Crystal & Space group & Functional & Maximum distance from Pd to its first-shell neighbors [Å] \\
\hline
orthorhombic HfNb₅Pd₂ intermetallic & Immm & DFT (r2SCAN) & 3.108 \\